First-principles data

| crystal | space group | theory | calculated energy band gap [eV] |
|---|---|---|---|
| RbCoZrS3 | P21/m | r²SCAN | 0.56 |
| MgAg2SnSe3Te | Cm | r²SCAN | 0.36 |